Calculated properties

With r2SCAN+rVV10, we obtain for BiUTe in P4/nmm a shortest Bi–Bi bond length of 3.13 Å and a minimum U–Te interatomic distance of 3.24 Å. Calculations on C28H32N2Si2 in P-1 with r2SCAN+rVV10 yield a shear modulus of 4.6 GPa, an elastic modulus of 12.0 GPa, a Poisson ratio (ν) of 0.32, a density ρ of 1.21 g/cm³, a bulk modulus (K) of 9.5 GPa and a universal anisotropy factor AU of 5.8. Calculations on the P_Si–Si_i pair in elemental silicon-I with DFT-HSE06 (remark: P_Si–Si_i(+1) has rearranged away from the named sites) yield a pairing energy for P_Si^{+} + Si_i^{0} -> (P_Si–Si_i)^{+} (positive = bound) of 0.68 eV. With DFT-r2SCAN, we obtain for Y4TiCo5 in P4/mmm a lightness (L*) of 76, an a* value of 0.00, a CIELAB yellow-blue coordinate b* of 0.00 and a CIELAB chroma of 0.00. Calculations on Sc3ON2 in Immm with DFT-r2SCAN yield an ωp of 5.12 eV, a √⟨v_F²⟩ of 7.43 ×10⁵ m/s, a product of resistivity and mean free path of 14.2 ×10⁻¹⁶ Ω m², a lowest free-carrier plasma energy of 4.80 eV, a largest intraband plasma frequency of 5.41 eV and a product of bulk resistivity and mean free path (ρ0λ) along the optimal axis of 13.1 ×10⁻¹⁶ Ω m². Calculations on CaNiP4O12 in C2/c (at 300 kelvin) with r2SCAN+U yield a third-order force as a percentage of the second-order force for classical thermal displacements of 13. With DFT-r2SCAN, we obtain for Ba2Ga3Al6 in P-62m a real part of the dielectric constant at a wavelength of 633 nm of 3.5 and a dielectric loss factor ε″ at 633 nm wavelength of 37. With r2SCAN+U shifted to the HSE06 gap, we obtain for 2H-copper(I) chromite a static refractive index n(0) of 2.40, an ion-clamped dielectric constant of 5.74, a n at 589 nm of 2.53, a birefringence Δn at long wavelengths of 0.201, a refractive-index anisotropy at 589 nm of 0.257 and a νd of 14. With rVV10, we obtain for MoNbS2Se2 in P-6m2 a cell volume per atom of 20.6 Å3/atom. With DFT-r2SCAN, we obtain for La2Al17 in R-3m a shear modulus of 31 GPa and an elastic modulus of 83 GPa. Calculations on the point defect Sb_Sn in half-Heusler ScAuSn (growth conditions giving the lowest defect formation energy) with r2SCAN with HSE06 band edges yield a defect formation enthalpy with the Fermi energy at midgap of 0.07 eV. With DFT-HSE06, we obtain for verneite (Na2Ca3Al2F14) an ion-clamped dielectric constant of 1.93, an optical refractive index of 1.39, a birefringence of 0.000, a reflectivity below the band gap of 0.027 and an electronic polarizability of 15.0 Å³ per formula unit. With DFT-r2SCAN, we obtain for yttrium orthoscandate (YScO3) in Imma (external pressure of 10 GPa) a longest Sc–neighbour distance in the first coordination sphere of 2.104 Å and a ΔV/V0 of -5.327 %. Calculations on HfMnB4 in Pbam with DFT-r2SCAN yield a DOS at the Fermi level of 0.23 per eV per atom. Calculations on MgBe2Se3 in Cc with r2SCAN shifted to the HSE06 gap yield a static refractive index n(0) of 2.27, an ion-clamped dielectric constant of 5.15, a n at 589 nm of 2.35, a birefringence Δn at long wavelengths of 0.009, a refractive-index anisotropy at 589 nm of 0.011 and a νd of 22. With r2SCAN+rVV10, we obtain for ZnCl2(010) grown on zinc-blende BN(110) a work of separation (WoS) of 0.45 J/m², a shortest interatomic distance across the interface of 2.02 Å and an interface dipole barrier of 0.56 eV. Calculations on MnCr2Se3S in Cm (at 600 kelvin) with DFT-r2SCAN yield a κL ∥ a (within one 100 nm grain) of 1.2 W/m-K, a κL ∥ b (within one 100 nm grain) of 2.6 W/m-K and a lattice thermal conductivity κL of an individual 100 nm crystallite along the c axis of 1.6 W/m-K. Calculations on AcSiBO5 in P3121 with DFT-r2SCAN yield an effective mass of conduction electrons within the a–b plane of 0.45 m_e and an electron mass parallel to the c-axis of 0.43 m_e. Calculations on Pb4GdSb3O13 in R3m with DFT-HSE06 yield a theoretical VBM–CBM gap of 2.49 eV. Calculations on K2SrCeO4 in P2/m with DFT-r2SCAN yield an electron effective mass along the b axis of 13 m_e. With r2SCAN+rVV10, we obtain for amorphous Si89B11 at 2.267 g/cm³ (remark: a learned potential made the glass) a phonon heat capacity Cv(500 K) in the harmonic approximation of 0.870 kJ/(kg K) and a phonon heat capacity Cv(600 K) in the harmonic approximation of 0.893 kJ/(kg K). Calculations on KYMo2O8 in Pbcn with r2SCAN shifted to the HSE06 gap yield a static refractive index n(0) of 1.94, an ion-clamped dielectric constant of 3.77, a n at 589 nm of 1.99, a birefringence Δn at long wavelengths of 0.018, a refractive-index anisotropy at 589 nm of 0.016 and a νd of 30. With DFT-r2SCAN, we obtain for AuSn in P21/m a mean phonon frequency ⟨ω⟩ for Au atoms of 68 cm⁻¹ and a mean phonon frequency ⟨ω⟩ for Sn atoms of 92 cm⁻¹. Calculations on MgYAgCu in F-43m with DFT-HSE06 yield a theoretical VBM–CBM gap of 0.00 eV.